Computed values

PBEsol+DMFT predicts that a film with its surfaces parallel to the (001) planes of Nb2Co7 (about 12 Å thick, with Ru for the outermost Co) has a Sommerfeld coefficient γ of 44.127 mJ/(mol K²). a learned potential, harmonic, on a structure that the potential relaxed and DFT didn't gives Ge2SiSe4Br4 in P2221 an upper edge divided by lower edge of the lowest-frequency gap in the phonon spectrum computed with a machine-learning force field (1 without a gap) of 1.05, a ZPE (MLIP) of 31.0 meV/atom and a vibrational entropy at 298 K from a machine-learning potential of 455 J/(mol K). r²SCAN predicts that La2Ru2Al in Immm has an energy above hull (E_hull) of 76 meV/atom, a cohesive energy of 5.21 eV/atom, a D(EF) of 0.55 per eV per atom, a bare electronic specific heat coefficient γ of 6.45 mJ/(mol K²) and a crystal density of 7.67 g/cm^3. PBEsol+DMFT predicts that A15 Cr3Rh in Pm-3n has a Sommerfeld coefficient γ of 26.748 mJ/(mol K²). In experiments on Cr3Rh (Pm-3n), the Sommerfeld coefficient is 34.6 mJ/(mol K²) (β A15). r2SCAN+U predicts that Sr3NiPtO6 in R-3c has a heat capacity at 50 K and constant volume of 43 J/(mol K), a heat capacity at 100 K and constant volume of 113 J/(mol K), a heat capacity at 200 K and constant volume of 191 J/(mol K), a heat capacity at 298 K and constant volume of 228 J/(mol K), a heat capacity at 600 K and constant volume of 261 J/(mol K) and a heat capacity at 1000 K and constant volume of 270 J/(mol K). r2SCAN+DMFT at 600 K with a fixed double counting gives Gd2CoSn4 in Amm2 a magnetic-ion character at the poorer band edge in DMFT, set to 0 if gapless or if a wide band determines the gap of 0.00 % and an electronic heat capacity coefficient by DMFT of 9.73 mJ/(mol K²). PBEsol+DMFT gives Ni2PtAl3 in P3m1 (+1% biaxial strain in the (10-10) plane) a Sommerfeld coefficient γ of 8.208 mJ/(mol K²). r²SCAN gives Ca3Au8Sn in R3m an energy above hull (E_hull) of 85 meV/atom, a cohesive energy of 3.62 eV/atom, a D(EF) of 0.28 per eV per atom, a bare electronic specific heat coefficient γ of 7.9 mJ/(mol K²), a crystal density of 11.96 g/cm^3 and a heat of formation with spin-orbit effects included of -0.557 eV/atom.